{"compound": "LaCu3FeTc3O12", "space_group": "R-3", "method": "r2SCAN+U", "magnetization allowing for noncollinear spins [T]": 0.01, "net moment per magnetic atom from an unconstrained noncollinear calculation [μB]": 0.01}
{"compound": "cubic platinum (100)/tetragonal silver zinc tin sulfide (001) interface", "method": "r2SCAN+rVV10", "shortest interatomic distance across the interface [Å]": 2.32, "interfacial dipole shift [eV]": 1.47}
{"compound": "NaCl-type calcium monoselenide", "method": "DD-RSH-CAM", "calculated electronic band gap from the dielectric-dependent range-separated hybrid DD-RSH-CAM [eV]": 3.46, "expt.": "band gap 3.85 eV (NaCl structure, 2 K, indirect, X-Gamma)"}
{"compound": "ordered Ge0.5Sn0.5NbC", "space_group": "I-4m2", "method": "PET-MAD-S 1.6 (machine-learned potential)", "remark": "doubtful: it relaxed to a cell whose proportions differ from the given one's by over 8%; without LO-TO splitting", "highest optical phonon frequency at Γ [1/cm]": 650}
{"compound": "La2Y9Sc", "space_group": "P4/mmm", "method": "r²SCAN", "K_0 [GPa]": 37}
{"compound": "Y2(CN2)3", "space_group": "R-3c", "method": "HSE", "calculated band gap [eV]": 5.22}
{"compound": "Zr2CoNiBi2", "space_group": "P-4m2", "method": "GGA-PBEsol", "E_form [eV per atom]": -0.44}
{"compound": "BiInO2", "space_group": "P63/mmc", "system": "(21-30) face", "method": "r2SCAN+rVV10", "γ_surf [J/m^2]": 1.02}